Computed values

Mg2NbIr3 in Cmmm
functional: r2SCAN meta-GGA
volume of the unit cell (Z = 4): 366.5 Å³

K5H4Cl in R-3m, no. 166
functional: r2SCAN meta-GGA
volume of the unit cell (hexagonal axes, 30 atoms): 735.9 Å³

Tl2Cu2SnS4 in C222
functional: HSEsol
volume of the unit cell: 395.6 Å³
number of atoms in the cell: 18

Sr4AsBiO in I4mm, no. 107
functional: DFT (PBEsol)
volume of the unit cell: 406.6 Å³
number of atoms in the cell: 14

Pb4As in I4/mmm, no. 139
functional: DFT (PBE)
volume of the unit cell (10 atoms): 298.4 Å³

YAt3 in Cmcm
functional: r2SCAN+D3(BJ)
volume of the unit cell (16 atoms): 640.3 Å³

Hg3ZrTe2Br6 in P21/c, no. 14
functional: r2SCAN+rVV10
volume of the unit cell: 763.7 Å³
number of atoms in the cell: 24

Bi2CuO2Br3 in P4/nmm
functional: vdW-DF3-opt2
volume of the unit cell (16 atoms): 340.0 Å³
volume per atom: 21.25 Å³